Formula	Symmetry	Theory	C<sub>11</sub> [GPa]	C<sub>12</sub> [GPa]	C<sub>13</sub> [GPa]	C<sub>22</sub> [GPa]	C<sub>23</sub> [GPa]	C<sub>33</sub> [GPa]
GaKSb<sub>4</sub>	Pnma	r²SCAN+rVV10	38.1	18.0	12.9	76.4	12.6	44.0